Simulation summary

monoclinic Nb<sub>3</sub>TaN<sub>4</sub>O<sub>4</sub> [Cm] was studied in LDA, where its volume of the unit cell equals 316.7 Å³, its number of formula units Z equals 2 and its volume per atom equals 13.20 Å³.

rhombohedral V<sub>6</sub>TeSe [R-3] was studied in r²SCAN, where its volume of the unit cell (hexagonal axes) equals 331.8 Å³ and its number of formula units Z equals 3.

rhombohedral Sn<sub>2</sub>NaCsO<sub>3</sub> [R32] was studied in r²SCAN+rVV10, where its volume of the unit cell (hexagonal axes) equals 471.0 Å³ and its number of formula units Z equals 3.

vacancy-ordered double perovskite Cs<sub>2</sub>TeI<sub>6</sub> was studied in PBE0, where its volume of the unit cell (36 atoms) equals 1715 Å³.

skutterudite CoSb<sub>3</sub> was studied in SevenNet-0 (machine-learned potential), where its volume of the unit cell (Z = 8) equals 761.1 Å³ and its volume per atom equals 23.78 Å³.

Ni3AuBi8 [R-3] was studied in r²SCAN, where its volume of the unit cell (hexagonal axes, 36 atoms) equals 879.9 Å³.

Within r²SCAN+U, rhombohedral NpMg<sub>2</sub>CaO<sub>6</sub> [R3] is found to have a volume of the unit cell (hexagonal axes) of 371.7 Å³ and a number of atoms in the cell of 30.

tetragonal In<sub>5</sub>PdSc [P4/mmm] was studied in HSE06, where its volume of the unit cell equals 156.8 Å³ and its number of formula units Z equals 1.